Simulation summary

crystal & symmetry & theory & remark & result \\
\hline
beta-magnesium pyrovanadate & - & SevenNet-0+D3(BJ) (machine-learned potential) & - & unit-cell volume (Z = 2) 268.1 Å³ \\
SrCa2I6 & P-62m & DFT-r2SCAN & - & unit-cell volume (9 atoms) 331.2 Å³; volume per atom 36.81 Å³ \\
TaSn4S9Se & P3m1 & PBE+D3(BJ) & - & unit-cell volume (15 atoms) 329.4 Å³ \\
Ti4CdSnC2 & P-6m2 & DFT (LDA) & - & unit-cell volume 113.5 Å³; number of atoms in the cell 8 \\
Ba3ScPt4 & P4/mmm & DFT-PBEsol & - & unit-cell volume (8 atoms) 190.4 Å³ \\
ordered W0.5Mo0.5S2 & R3m & GFN1-xTB (tight binding) & doubtful: it relaxed to a cell whose proportions differ from the given one's by over 8% & unit-cell volume (hexagonal axes) 308.7 Å³; number of atoms in the cell 18 \\
In2NP & R3m & DFT-PBE & - & unit-cell volume (hexagonal axes) 252.0 Å³; number of formula units Z 3 \\
Fe2CuAuAs2 & P-4m2 & DFT-PBE & - & unit-cell volume (6 atoms) 91.17 Å³; volume per atom 15.19 Å³ \\